First-principles data

Q: What does r2SCAN give for Eu3N2Cl in P63/mmc?
A: The E_hull is 0.0 meV/atom, the cohesive energy of the solid is 4.52 eV per atom, the density of states at the Fermi level is 1.38 per eV per atom, the bare linear specific-heat coefficient γb is 19.50 mJ/(mol K²) and the ρ_calc is 7.41 g/cm^3.

Q: What does r2SCAN, harmonic give for BaS2 in C2/c (element: Ba)?
A: The edge wavenumber ratio ν_high/ν_low for the first gap in the r2SCAN lattice vibration spectrum (1 in the absence of a gap) is 2.18, the ZPVE (r²SCAN) is 30.4 meV/atom, the r2SCAN vibrational entropy at 298 K is 111.3 J/(mol K), the Ba phonon band center from r2SCAN is 86 cm⁻¹, the mean force constant of Ba (r2SCAN) is 72 N/m and the 1D u_rms(Ba) at 0 K (r2SCAN) is 0.042 Å.

Task: estimate the r2SCAN result for LiTbCu2P2 in P-3m1.
Answer: E_hull 0.0 meV/atom, density of states at the Fermi level 0.06 per eV per atom, bare linear specific-heat coefficient γb 0.78 mJ/(mol K²) and ρ_calc 6.55 g/cm^3

Task: estimate the PET-OMAD-S (machine-learned potential) result for NiB in Cmcm.
Answer: lowest zone-centre optic mode frequency (negative when imaginary) 209.4 cm⁻¹, mean coefficient of linear thermal expansion at T = 300 K 7.976 ppm/K, average Grüneisen parameter at 300 K 1.643, isobaric heat capacity at 300 K 37.42 J/(mol K) and 298.15 K entropy 34.12 J/(mol K)
Experiment gives it a heat capacity of 34.63 J/(mol K) (298.15 K) and a standard entropy of 30.1 J/(mol K) (298 K).

Q: What does r2SCAN, harmonic, at constant volume give for YHf2N3 in P-3m1?
A: The r²SCAN-calculated harmonic lattice heat capacity Cv at 298 K is 119.4 J/(mol K).

Q: What does r2SCAN give for HfPtGa in P-62m?
A: The E_hull is 12 meV/atom, the cohesive energy of the solid is 5.99 eV per atom, the density of states at the Fermi level is 0.18 per eV per atom, the bare linear specific-heat coefficient γb is 1.29 mJ/(mol K²), the ρ_calc is 14.21 g/cm^3 and the formation enthalpy with spin-orbit coupling is -1.033 eV per atom.

Q: What does r2SCAN, harmonic, at constant volume give for FeCoAl in P3m1?
A: The r²SCAN-calculated harmonic lattice heat capacity Cv at 298 K is 66.3 J/(mol K).

Task: estimate the r2SCAN result for Hf3NbC4 in R-3m.
Answer: E_hull 5 meV/atom, cohesive energy of the solid 7.98 eV per atom, density of states at the Fermi level 0.23 per eV per atom, bare linear specific-heat coefficient γb 4.32 mJ/(mol K²), ρ_calc 11.56 g/cm^3 and formation enthalpy with spin-orbit coupling -0.986 eV per atom

Q: What does r2SCAN+rVV10 give for CrSiTe3 in R-3?
A: The vibrational contribution to the entropy at 50 K is 26.0 J/(mol K), the vibrational contribution to the entropy at 100 K is 69.5 J/(mol K), the vibrational contribution to the entropy at 200 K is 135.5 J/(mol K), the vibrational contribution to the entropy at 298 K is 180.0 J/(mol K), the vibrational contribution to the entropy at 600 K is 263.5 J/(mol K) and the vibrational contribution to the entropy at 1000 K is 326.5 J/(mol K).

Q: What does PBEsol+DMFT give for Ni4GeSi in P4/mmm?
A: The electronic heat capacity coefficient is 6.564 mJ/(mol K²).

Task: estimate the r2SCAN result for BeHg3Te4 in I-42m.
Answer: lowest zone-centre optic mode frequency (negative when imaginary) 21.92 cm⁻¹, mean coefficient of linear thermal expansion at T = 300 K 8.414 ppm/K, average Grüneisen parameter at 300 K 0.901, isobaric heat capacity at 300 K 191.12 J/(mol K) and 298.15 K entropy 377.76 J/(mol K)

Q: What does PBEsol give for Ca3STe2 in P-3m1?
A: The lowest zone-centre optic mode frequency (negative when imaginary) is 76.06 cm⁻¹, the mean coefficient of linear thermal expansion at T = 300 K is 15.53 ppm/K, the linear thermal expansion coefficient perpendicular to the c axis at 300 K is 16.45 ppm/K, the linear thermal expansivity along c at 300 K is 13.68 ppm/K, the average Grüneisen parameter at 300 K is 1.516 and the isobaric heat capacity at 300 K is 146.10 J/(mol K).